Calculated properties

| Formula | Space group | Case | Theory | Strain perpendicular to the (001) plane [%] |
|---|---|---|---|---|
| Ni7GaAs2 | I4/mmm | +2% biaxial strain in the (001) plane | r2SCAN meta-GGA | -2.931 |
| TiMoCo3Pt3 | P-4m2 | -1.5% biaxial strain in the (001) plane | DFT (PBEsol) | 1.525 |
| Na1 Nb1 O6 W1 | P-421m, no. 113 | -0.5% (001) biaxial strain | HSE06 hybrid DFT | 0.457 |